formula  symmetry  functional  optical permittivity ε_opt  ionic permittivity  optical refractive index  refractive index anisotropy (Δn)  reflectance in the transparent region below the gap  α_el [Å³ per formula unit]
tetragonal AlBiTeCl4  No. 82  r²SCAN and r²SCAN+rVV10  3.95  5.15  1.99  0.017  0.109  25.3